Simulation summary

Calculations on Sc11Pt4Al9 in Cmmm with r²SCAN yield a dNN(Sc–Pt) of 2.65 Å, an Al–Al nearest-neighbor distance of 2.77 Å, a dNN(Pt–Al) of 2.77 Å and a dNN(Sc–Al) of 2.93 Å.
Calculations on Ti3WMo2B4 in Pm with r²SCAN yield a bulk modulus of 258 GPa.
With r2SCAN+rVV10, we obtain for Ag2Cl6CsLa in C2/c, #15 an E_above_hull of 131 meV/atom, a cohesive energy of 3.69 eV per atom and a mass per unit volume of 3.68 g cm⁻³.
Calculations on Mn7Ti2O18 in C2/m with PBEsol+U, of the electrons alone, at long wavelengths yield a RI of 2.973 and a birefringence of 0.564.
Calculations on C12H6Li2O4 in P21/c with r2SCAN+rVV10 yield a Pugh's ratio B/G of 2.28, a longitudinal acoustic velocity of 5.68 km s⁻¹, a transverse wave speed cT of 2.98 km s⁻¹, a mean sound speed of 3.34 km s⁻¹, a Debye temp. of 472 K and a lower limit of lattice thermal conductivity of 1.5 W/(m K).
Calculations on Y2GeO5 in C2/c (at 600 K) with r²SCAN yield a cubic force at classical thermal amplitudes (% of harmonic) of 21, a percent 4-phonon contribution to τ⁻¹ of heat-carrying phonons of 14 and a 100 × κC/(κP + κC) of 37.
Calculations on Ir2Si2Sm in P4/nmm, #129 with r²SCAN yield a CIE L* of 76, a redness (a*) of -1, a CIELAB b* of 6 and a chroma (C*ab) of 6.
With HSE, we obtain for NbPt3 in Pm-3m (+1% biaxial strain in the (001) plane) a lowest ω_opt(Γ) (< 0 if imaginary) of 95.84 cm^-1.
With r²SCAN, we obtain for Ca5MnN5 in Pbcm a volume per atom of 15 Å³/atom.
With r2SCAN+rVV10 shifted to the HSE06 gap, we obtain for B2F4 in P21/c, #14 an optical absorption edge at 1 μm⁻¹ (direct transitions only) of 6.67 eV, a calculated absorption edge offset above Eg of 0.15 eV, an optical absorption edge at 10 μm⁻¹ (direct transitions only) of 6.87 eV, an α_direct at λ = 589 nm of 0.00 per μm and an ideal PCE at 0.5 μm absorber thickness (direct transitions only) of 0.0 %.
Calculations on ordered Mg0.6Hg0.4Se in R3m, #160 with r²SCAN (remark: without LO-TO splitting) yield a highest phonon wavenumber at q = 0 (without LO–TO splitting) of 313 cm^-1.
Calculations on La3InS6 in P21212 with r2SCAN shifted to the HSE06 gap yield a long-wavelength refractive index of 2.60, a high-frequency dielectric constant ε∞ of 6.77, an optical constant n at 589 nm of 2.82, an optical anisotropy Δn in the long-wavelength limit of 0.045, a double refraction for 589 nm light of 0.081 and an optical absorption edge at 1 μm⁻¹ (direct transitions only) of 2.45 eV.
With r²SCAN, we obtain for zinc-blende BeS (remark: signs depend on the cell's orientation) a piezoelectric strain coefficient d14 of -2.7 pC/N.
With r²SCAN, we obtain for Ir-193 Mossbauer data on IrPd in Pmmn, #59 a δIS (Ir, rel. to Ir metal) of 0.20 mm/s.
With r²SCAN, we obtain for substitutional Bi on the Si site at the C49-TiSi2(010)/Si(001) interface (impurity sheet density 1.69×10¹⁴ cm⁻²) (remark: the contact is strongly strained; the reference site may not be converged; a lone dopant may differ; an idealized interface; this method failed its lab check) an energy of the impurity in bulk C49-TiSi2 with respect to bulk silicon of 1.68 eV.
With HSE, we obtain for AsCdGeP in I212121, #24 a net magnetization of 0.0 μB/atom.